Simulation summary

Compound & Space group & Method & Result \\
\hline
HfNi$_{9}$Ge$_{2}$ & No. 123 & r2SCAN meta-GGA & germanium 4p occupation number per atom 3.1; band center ε_4p − E$_{F}$ of occupied Ge states -4.92 eV \\
K2AgCdBr5 & Cmc21 & r²SCAN+rVV10 & potassium 3p occupation number per atom 6.0; occupied K 3p band center relative to the valence band maximum -12.21 eV; silver 4d occupation number per atom 9.9; occupied Ag 4d band center relative to the valence band maximum -1.96 eV; cadmium 4d occupation number per atom 10; occupied Cd 4d band center relative to the valence band maximum -7.70 eV \\
Li3CoO3 & P-1 & r²SCAN+U & cobalt 3d occupation number per atom 6.9; occupied Co 3d band center relative to the valence band maximum -4.34 eV; oxygen 2p occupation number per atom 5.3; occupied O 2p band center relative to the valence band maximum -2.36 eV \\
Sr$_{2}$Pt$_{3}$Zn$_{4}$Ga & No. 115 & r2SCAN meta-GGA & gallium 4p occupation number per atom 2.9; band center ε_4p − E$_{F}$ of occupied Ga states -2.83 eV \\
Ba$_{5}$Al$_{4}$Bi$_{5}$ & No. 104 & r²SCAN+rVV10 & barium 5p occupation number per atom 6.0; band center ε_5p − E$_{F}$ of occupied Ba states -13.59 eV; aluminum 3p occupation number per atom 2.3; bismuth 6s occupation number per atom 1.7; band center ε_6s − E$_{F}$ of occupied Bi states -10.27 eV; bismuth 6p occupation number per atom 4.2 \\
PbAs$_{2}$O$_{6}$ & No. 162 & r2SCAN meta-GGA & lead 6s occupation number per atom 1.9; occupied Pb 6s band center relative to the valence band maximum -5.20 eV; lead 6p occupation number per atom 0.8; occupied Pb 6p band center relative to the valence band maximum -3.86 eV; arsenic 4s occupation number per atom 0.7; occupied As 4s band center relative to the valence band maximum -10.34 eV \\
V$_{8}$Ga$_{4}$CN$_{3}$ & No. 164 & r2SCAN meta-GGA & vanadium 3d occupation number per atom 3.8; band center ε_3d − E$_{F}$ of occupied V states -2.62 eV; gallium 4s occupation number per atom 1.1; band center ε_4s − E$_{F}$ of occupied Ga states -6.84 eV; gallium 4p occupation number per atom 2.3; band center ε_4p − E$_{F}$ of occupied Ga states -3.70 eV \\
AgAl$_{4}$Te$_{7}$ & No. 31 & r²SCAN+rVV10 & silver 4d occupation number per atom 9.9; band center ε_4d − E$_{F}$ of occupied Ag states -3.64 eV; aluminum 3p occupation number per atom 1.8; tellurium 5s occupation number per atom 1.7; band center ε_5s − E$_{F}$ of occupied Te states -10.97 eV; tellurium 5p occupation number per atom 4.4 \\
HfTi4Sn & P6/mmm & r2SCAN meta-GGA & hafnium 5d occupation number per atom 3.2; band center ε_5d − E$_{F}$ of occupied Hf states -1.58 eV; titanium 3d occupation number per atom 3.0; band center ε_3d − E$_{F}$ of occupied Ti states -1.13 eV; tin 5s occupation number per atom 1.3; band center ε_5s − E$_{F}$ of occupied Sn states -8.20 eV \\
La$_{6}$Rh$_{3}$Pd & No. 11 & r2SCAN meta-GGA & lanthanum 5d occupation number per atom 2.0; band center ε_5d − E$_{F}$ of occupied La states -1.99 eV; lanthanum 4f occupation number per atom 0.2; band center ε_4f − E$_{F}$ of occupied La states -2.21 eV; rhodium 4d occupation number per atom 8.3; band center ε_4d − E$_{F}$ of occupied Rh states -2.72 eV \\
GdGaGe2O7 & P21/c & r2SCAN meta-GGA & gallium 4p occupation number per atom 0.7; occupied Ga 4p band center relative to the valence band maximum -3.62 eV; germanium 4s occupation number per atom 0.6; occupied Ge 4s band center relative to the valence band maximum -7.04 eV; germanium 4p occupation number per atom 1.0; occupied Ge 4p band center relative to the valence band maximum -3.88 eV \\
Ti$_{8}$FeZn$_{3}$ & No. 123 & r2SCAN meta-GGA & titanium 3d occupation number per atom 3.0; band center ε_3d − E$_{F}$ of occupied Ti states -1.44 eV; iron 3d occupation number per atom 7.0; band center ε_3d − E$_{F}$ of occupied Fe states -1.85 eV; zinc 3d occupation number per atom 9.9; band center ε_3d − E$_{F}$ of occupied Zn states -7.35 eV \\
La2ScPd3Ga4 & P-4m2 & r2SCAN meta-GGA & lanthanum 5d occupation number per atom 2.0; band center ε_5d − E$_{F}$ of occupied La states -2.14 eV; lanthanum 4f occupation number per atom 0.1; band center ε_4f − E$_{F}$ of occupied La states -1.53 eV; scandium 3d occupation number per atom 1.7; band center ε_3d − E$_{F}$ of occupied Sc states -1.49 eV \\
Cd$_{2}$SeS & No. 156 & r²SCAN+rVV10 & cadmium 4d occupation number per atom 10; occupied Cd 4d band center relative to the valence band maximum -7.82 eV; selenium 4p occupation number per atom 5.2; occupied Se 4p band center relative to the valence band maximum -1.93 eV; sulfur 3p occupation number per atom 5.2; occupied S 3p band center relative to the valence band maximum -2.31 eV \\
NaBaBi & No. 189 & r²SCAN+rVV10 & barium 5p occupation number per atom 6.0; occupied Ba 5p band center relative to the valence band maximum -13.68 eV; bismuth 6s occupation number per atom 1.8; occupied Bi 6s band center relative to the valence band maximum -9.61 eV; bismuth 6p occupation number per atom 4.9; occupied Bi 6p band center relative to the valence band maximum -1.07 eV \\
KBeSnCl$_{5}$ & No. 15 & r²SCAN+rVV10 & potassium 3p occupation number per atom 6.0; occupied K 3p band center relative to the valence band maximum -12.83 eV; tin 5s occupation number per atom 1.9; occupied Sn 5s band center relative to the valence band maximum -4.74 eV; tin 5p occupation number per atom 1.3; chlorine 3p occupation number per atom 5.5 \\
Ba$_{2}$La$_{4}$As$_{3}$O$_{2}$ & No. 139 & r²SCAN+rVV10 & arsenic 4s occupation number per atom 1.6; band center ε_4s − E$_{F}$ of occupied As states -10.47 eV; arsenic 4p occupation number per atom 4.1; band center ε_4p − E$_{F}$ of occupied As states -2.52 eV; oxygen 2p occupation number per atom 4.8; band center ε_2p − E$_{F}$ of occupied O states -4.97 eV \\
Sr$_{8}$RhPdAu$_{2}$ & No. 10 & r2SCAN meta-GGA & rhodium 4d occupation number per atom 9.2; band center ε_4d − E$_{F}$ of occupied Rh states -1.59 eV; palladium 4d occupation number per atom 9.8; band center ε_4d − E$_{F}$ of occupied Pd states -2.80 eV; gold 5d occupation number per atom 9.9; band center ε_5d − E$_{F}$ of occupied Au states -4.85 eV \\
La$_{2}$Ga$_{2}$Sn & No. 63 & r2SCAN meta-GGA & lanthanum 5d occupation number per atom 2.1; band center ε_5d − E$_{F}$ of occupied La states -1.64 eV; lanthanum 4f occupation number per atom 0.1; band center ε_4f − E$_{F}$ of occupied La states -1.39 eV; gallium 4s occupation number per atom 1.0; band center ε_4s − E$_{F}$ of occupied Ga states -6.61 eV \\
C$_{13}$H$_{13}$ClN$_{4}$O & No. 2 & r²SCAN+rVV10 & carbon 2p occupation number per atom 2.7; occupied C 2p band center relative to the valence band maximum -5.20 eV; hydrogen 1s occupation number per atom 0.7; occupied H 1s band center relative to the valence band maximum -5.81 eV; oxygen 2p occupation number per atom 4.6; occupied O 2p band center relative to the valence band maximum -3.46 eV \\
CeRuSi$_{2}$ & No. 11 & r2SCAN meta-GGA & silicon 3p occupation number per atom 2.6; band center ε_3p − E$_{F}$ of occupied Si states -3.43 eV \\
InS (indium(II) sulfide) & No. 71 & r²SCAN+rVV10 & indium 5s occupation number per atom 1.1; occupied In 5s band center relative to the valence band maximum -4.92 eV; indium 5p occupation number per atom 1.6; sulfur 3p occupation number per atom 4.6; occupied S 3p band center relative to the valence band maximum -2.35 eV \\
Y$_{6}$CN$_{2}$S$_{3}$ & No. 12 & r2SCAN meta-GGA & yttrium 4d occupation number per atom 1.7; band center ε_4d − E$_{F}$ of occupied Y states -3.56 eV; carbon 2p occupation number per atom 3.4; band center ε_2p − E$_{F}$ of occupied C states -2.31 eV; nitrogen 2p occupation number per atom 4.2; band center ε_2p − E$_{F}$ of occupied N states -3.67 eV \\
RbMg2Cd2Sb3 & Pmmm & r²SCAN+rVV10 & antimony 5p occupation number per atom 4.7; occupied Sb 5p band center relative to the valence band maximum -2.13 eV \\
Hf$_{2}$SnP & No. 160 & r2SCAN meta-GGA & phosphorus 3p occupation number per atom 3.6; band center ε_3p − E$_{F}$ of occupied P states -4.72 eV \\
Ba2Zn5Sn3 & Ibam & r2SCAN meta-GGA & barium 5p occupation number per atom 6.0; band center ε_5p − E$_{F}$ of occupied Ba states -13.70 eV; zinc 3d occupation number per atom 10; band center ε_3d − E$_{F}$ of occupied Zn states -7.47 eV; tin 5s occupation number per atom 1.7; band center ε_5s − E$_{F}$ of occupied Sn states -7.36 eV \\
C$_{28}$H$_{22}$CuN$_{4}$O$_{6}$ & No. 2 & r²SCAN+rVV10 & carbon 2p occupation number per atom 2.7; occupied C 2p band center relative to the valence band maximum -5.38 eV; oxygen 2p occupation number per atom 4.6; occupied O 2p band center relative to the valence band maximum -3.86 eV \\
GaZr$_{4}$N$_{2}$S & No. 187 & r2SCAN meta-GGA & gallium 4s occupation number per atom 1.2; band center ε_4s − E$_{F}$ of occupied Ga states -6.24 eV; gallium 4p occupation number per atom 2.2; band center ε_4p − E$_{F}$ of occupied Ga states -2.38 eV; zirconium 4d occupation number per atom 2.7; band center ε_4d − E$_{F}$ of occupied Zr states -3.35 eV \\
Pt$_{2}$GaBi & No. 11 & r2SCAN meta-GGA & bismuth 6s occupation number per atom 1.8; band center ε_6s − E$_{F}$ of occupied Bi states -11.07 eV; bismuth 6p occupation number per atom 3.0; band center ε_6p − E$_{F}$ of occupied Bi states -3.78 eV \\
Al$_{2}$Ge$_{2}$O$_{7}$ & No. 12 & r2SCAN meta-GGA & aluminum 3p occupation number per atom 0.7; occupied Al 3p band center relative to the valence band maximum -3.57 eV; germanium 4s occupation number per atom 0.5; occupied Ge 4s band center relative to the valence band maximum -7.53 eV; germanium 4p occupation number per atom 1.0; occupied Ge 4p band center relative to the valence band maximum -4.35 eV \\
La2Ni4AuAs3 & P-4m2 & r2SCAN meta-GGA & gold 5d occupation number per atom 9.6; band center ε_5d − E$_{F}$ of occupied Au states -5.17 eV; arsenic 4s occupation number per atom 1.6; band center ε_4s − E$_{F}$ of occupied As states -11.72 eV; arsenic 4p occupation number per atom 3.8; band center ε_4p − E$_{F}$ of occupied As states -3.95 eV \\
AuInP$_{2}$ & No. 12 & r2SCAN meta-GGA & gold 5d occupation number per atom 9.5; band center ε_5d − E$_{F}$ of occupied Au states -5.11 eV; indium 5s occupation number per atom 1.4; band center ε_5s − E$_{F}$ of occupied In states -4.94 eV; indium 5p occupation number per atom 1.8; band center ε_5p − E$_{F}$ of occupied In states -3.94 eV \\